Calculated properties

crystal; symmetry; case; method; remark; result; lab value
monoclinic Ag₆Al; C2/m; -; DFT (r2SCAN); -; "ρ 9.44 g/cm3; formation energy ΔEcp relative to the most competing phases 27 meV per atom; E_coh per atom 2.99 eV/atom; density of states at the Fermi level 0.26 per eV per atom"; -
LaAg2Al10; Fmmm; -; DFT (r2SCAN); -; worst-axis resistivity scaling figure of merit ρ0 × λ 17.7 ×10⁻¹⁶ Ω m²; -
MgAuGa5; P4/mmm; -; DFT (r2SCAN); -; "nearest-neighbour bond length d(Au–Ga) 2.67 Å; closest Ga–Ga contact distance 2.88 Å; nearest-neighbour bond length d(Mg–Ga) 2.88 Å"; -
tetragonal CdK₂O₂; I4/mmm; -; PBEsol+D3; without LO-TO splitting; highest phonon wavenumber at q = 0 (without LO–TO splitting) 633 cm-1; -
monoclinic BiSe₆Sm₂Tl₃; C2/m; -; r2SCAN+rVV10; 4f levels left out; "ΔE_hull 3 meV per atom; ρ 7.47 g/cm3; SOC-corrected formation energy -1.179 eV/atom"; -
monoclinic Sb₂Se₃ (antimony selenide); C2/m; -; GW (G0W0@r2SCAN); -; "calculated Eg (direct) 1.00 eV; quasiparticle weight at the valence band maximum 0.76; CBM quasiparticle weight Z 0.78; calculated band-gap energy (incl. SOC) 0.82 eV; calculated min. direct gap (incl. SOC) 0.93 eV"; "Sb2Se3 (orthorhombic, Pnma): smallest direct gap 1.17 eV (298 K); Sb2Se3 (phase not stated): band gap 1.2 eV (direct, approximate value)"
tetragonal LaSeSn; I4/mmm; -; r2SCAN+rVV10; -; "ωp 4.71 eV; rms band velocity at the Fermi level 7.23 ×10⁵ m/s; product of electrical resistivity ρ and carrier mean free path λ 19.9 ×10⁻¹⁶ Ω m²; smallest intraband plasma frequency 1.29 eV; maximum plasma energy ħω_p 5.70 eV; electrical resistivity times electron mean free path (ρ·λ) for transport along the best axis 14.0 ×10⁻¹⁶ Ω m²"; -
Pmc21 ScAlN2(110) [wurtzite (10-10)] on F-43m SiGe(110); -; -; r2SCAN+rVV10 with HSE06 band edges; -; "VBO (ScAlN₂ − SiGe) -2.30 eV; CBO (ScAlN₂ − SiGe) 0.902 eV"; -
cubic CaLu₂O₄; Fd3̄m; -; DFT (r2SCAN); -; highest LO frequency of the IR-active modes 578 cm-1; -
Si2CN4; Aea2; -; DFT (r2SCAN); -; "lowest zone-centre optic mode frequency (negative when imaginary) 98.92 cm-1; mean electronic dielectric constant ε∞ 3.342; direction-averaged n(0) 1.828"; -
a-C₇₃H₂₇ (2.692 g/cm3); -; -; r2SCAN+rVV10; "a learned potential made the glass; the glass is under strong stress; this method failed its lab check; its conductivities tend to be low"; κAF(600 K) 2.92 W m-1 K-1; -
monoclinic Ba₃P₄Sn₂; P2₁/c; Ba vacancy, 4e position (0.23, 0.06, 0.55), grown under conditions most conducive to this defect; r2SCAN+rVV10 with HSE06 band edges; further charges may be stable; "defect formation energy ΔHD,q (q = +1, EF = EV) 2.73 eV; defect formation energy ΔHD,q (q = 0, EF = EV) 3.06 eV; defect formation energy ΔHD,q (q = -2, EF = EV) 3.74 eV"; -
PbSi5C6; Pmm2; -; DFT (r2SCAN); -; cell volume per atom 11 Å^3/atom; -
V5Sb4; I4/m; (310) surface, ending in Sb over V, Sb and V; DFT (r2SCAN); -; direction-averaged surface stress (tensile positive) 0.8 N/m; -
Cu6TiGeTa6O22; R-3; temperature: 300; hybrid DFT (HSE06); -; κL,c (300 K, BTE, HSE06) 1.54 W m-1 K-1; -
hexagonal NTi₂Zn; P6₃/mmc; -; r2SCAN with the coupling to phonons; -; r2SCAN Sommerfeld coefficient 6.34 mJ/(mol K²); -
hexagonal Al₃Cu₂PdZr₃; P6̄2m; -; MACE-MPA-0 (machine-learned potential); -; heat of formation -0.6 eV/atom; -
orthorhombic Cd₅MgTe₆; C222; -; hybrid DFT (HSE06); -; calculated direct gap Eg,dir 1.784 eV; -
HfZrNiP; P21/m; -; DFT (r2SCAN); -; "ε2 at 3 eV excluding the intraband (Drude) term 14; ε2 at 5 eV excluding the intraband (Drude) term 11"; -
spinel-type Al₂HgSe₄; -; -; r2SCAN+SOC; The undoped crystal's own electrons and holes change the coefficient by 10 μV/K or more up to 10¹⁸ per cm³ at 900 K, and the second set's often at heavier doping and lower temperature too. Those values hang on the gap, and on giving electrons and holes the same relaxation time. r2SCAN usually makes a gap too narrow. HSE06 gives these bands a gap of 1.27 eV; "Seebeck coefficient α at 600 K without doping -521 μV K⁻¹; Seebeck coefficient α at 900 K without doping -338 μV K⁻¹"; -
tetragonal EuLuPd₂; P4/mmm; -; DFT (r2SCAN); -; net magnetization 1.8 μ_B/atom; -
Ga2SnTe; I-42d; (001) surface, ending in half a plane of Ga over SnTe, from the bulk band edges; r2SCAN+rVV10; -; surface electron affinity (EA) 4.0 eV; -
hexagonal Co₂TeY₂; P6̄m2; -; DFT (PBEsol); -; "density of electronic states g(E) within roughly 0.2 eV on either side of the Fermi level 0.921 states/eV per atom; spin polarization near EF -44.03 %; GH 43.83 GPa; isotropic Young's modulus in the Voigt–Reuss–Hill (VRH) scheme 113.9 GPa; C11 154.2 GPa; C12 70.82 GPa"; -
rhombohedral AlGd₂Rh₃; R3̄m; at a pressure of 5 GPa; PBEsol+U+SOC; -; net magnetization 2.4 μ_B/atom; -